First-principles data

CuLi<sub>13</sub>N<sub>14</sub>Zr<sub>7</sub> [P3]; r²SCAN; crystal density 4.63 g/cm3; energy relative to competing phases 23 meV per atom; cohesive energy E<sub>c</sub> 5.01 eV/atom
Au<sub>3</sub>Si<sub>2</sub>Sr [C2/m]; r²SCAN; CIELAB lightness L* 78; colour parameter a* 3; color parameter b* 3; CIELAB chroma C* 4